GGA-PBEsol predicts that CsAsN2 [Fd-3m] (remark: doubtful: two programs disagree under PBEsol) has a conventional cell volume (Z = 8) of 535.8 Å³.
LDA predicts that rhombohedral Ca2NF [R-3m, #166] has a volume of the unit cell (hexagonal axes) of 171.5 Å³ and a number of atoms in the cell of 12.
GGA-PBEsol predicts that tetragonal AsZrN2Cl [I-4m2, #119] has a unit cell volume of 162.5 Å³ and a number of atoms in the cell of 10.
r²SCAN gives LiAm2RuO6 [P21/c] a conventional cell volume (Z = 2) of 234.2 Å³ and a volume per atom of 11.71 Å³.
rMS-RPBEl predicts that trigonal Cd2Hg2STe3 [P3m1, #156] has a unit cell volume (8 atoms) of 267.8 Å³.
MACE-MPA-0+D3(BJ) (machine-learned potential) predicts that monoclinic Zn2Pb2GeO8 [C2/m, #12] has a unit cell volume (Z = 2) of 348.4 Å³.
GGA-PBEsol gives tetragonal Li2CaGeO4 [I-42m, #121] a unit cell volume of 172.4 Å³ and a number of formula units Z of 2.
r²SCAN predicts that orthorhombic Sr2Pd6InP [Pmmn, #59] has a unit cell volume (20 atoms) of 417.0 Å³ and a volume per atom of 20.85 Å³.
GGA-PBEsol predicts that Ni [Im-3m] has a cell volume (2 atoms) of 20.94 Å³ and a volume per atom of 10.47 Å³.
HSE12 predicts that B19 TiPd [Pmma] has a cell volume V (Z = 2) of 61.23 Å³.
MACE-MPA-0 (machine-learned potential) predicts that Ti3WPt2 [P4/mmm] has a cell volume V (Z = 1) of 95.91 Å³.
rMS-RPBEl gives cubic NaPbTiBiO6 [F-43m, #216] a conventional cell volume (40 atoms) of 536.8 Å³.
GFN1-xTB (tight binding) gives rhombohedral Pd6S [R-3m, #166] a unit cell volume (hexagonal axes) of 324.0 Å³, a number of atoms in the cell of 21 and a volume per atom of 15.43 Å³.
r²SCAN predicts that orthorhombic Zr8Co3Au [C222, #21] has a cell volume of 460.8 Å³ and a number of atoms in the cell of 24.
r2SCAN+rVV10 predicts that tetragonal ThSn2N [P4/nmm, #129] has a cell volume (Z = 2) of 187.8 Å³ and a volume per atom of 23.48 Å³.
r²SCAN predicts that monoclinic CdSc4Hf(AsO4)6 [Cm, #8] has a unit cell volume of 846.0 Å³ and a number of atoms in the cell of 72.
r²SCAN gives monoclinic Ni2AgCu2Al5 [C2/m, #12] a volume of the conventional unit cell of 279.1 Å³ and a number of atoms in the cell of 20.
r2SCAN+rVV10 gives trigonal MgCd2P2 [P-3m1, #164] a cell volume (Z = 1) of 101.7 Å³ and a volume per atom of 20.34 Å³.
rMS-RPBEl predicts that tetragonal La2CoNiCu2Si4 [P4mm, #99] has a volume of the unit cell of 164.0 Å³ and a number of formula units Z of 1.
r²SCAN gives orthorhombic MnFeAl12 [Amm2, #38] a cell volume V (28 atoms) of 416.1 Å³ and a volume per atom of 14.86 Å³.
r²SCAN gives cubic LiScPdGe [F-43m, #216] a unit cell volume of 244.5 Å³ and a number of formula units Z of 4.
GGA-PBEsol predicts that HfTa2Ge2 [P4/mbm] has a cell volume (Z = 2) of 168.2 Å³.
r²SCAN gives Zr2TlC [P63/mmc] a volume of the conventional unit cell (Z = 2) of 148.4 Å³.
GGA-PBEsol gives trigonal Cu2AlGaO4 [P-3m1, #164] a volume of the unit cell (8 atoms) of 83.19 Å³.